Simulation summary

crystal & symmetry & theory & remark & result \\
\hline
Ti3B2N2 & R-3m, #166 & PBE & - & M_tot 0.00 μB per formula unit \\
Ca6MgCu22 & Fm-3m & r2SCAN & - & magnetic moment per formula unit 0.00 μB \\
HgSO4 & Pmn2_1, #31 & r2SCAN+rVV10 & - & total spin moment per formula unit 0.00 μB \\
HfTiBr6 & P-31m & r2SCAN+D3(BJ) & doubtful: the k-mesh, or the interpolation on it, may be too coarse; another spin order may be lower & total magnetic moment per formula unit 0.57 μB \\
La3CuSnSe7 & P6_3, #173 & r2SCAN & - & total spin moment 0.00 μB per formula unit \\
Co2AsO3Cl & Ama2, #40 & r2SCAN+U & - & M_tot 0.00 μB per formula unit \\
Sr5O4 & P4/nmm, #129 & r2SCAN & the magnetic order is undecided & magnetic moment per formula unit 0.11 μB \\
Y3PbC & Pm-3m & PBE & - & total spin moment per formula unit 0.00 μB \\
1T-CoTe2 & - & r2SCAN+rVV10 & - & total magnetic moment per formula unit 0.00 μB \\
Pt4Zn3Al & I4/mmm, #139 & r2SCAN & - & magnetic moment 0.00 μB per formula unit \\
Ag16Hg8Ge7IrS32 & P1 & r2SCAN & - & magnetic moment 0.00 μB/formula unit \\
Ir2TiAl & I4/mmm & r2SCAN & the magnetic order is undecided & total magnetic moment 0.79 μB per formula unit \\
CaMgMn2O4 & R-3m, #166 & r2SCAN & - & total magnetic moment 0.00 μB per formula unit \\
CaMgPd & Pnma & r2SCAN & - & net moment per formula unit 0.00 μB \\
WMo2N & C2/m & r2SCAN & - & magnetic moment 0.00 μB per formula unit \\
Cu3TaSe2S2 & Pmn2_1, #31 & r2SCAN & - & total magnetic moment 0.00 μB per formula unit \\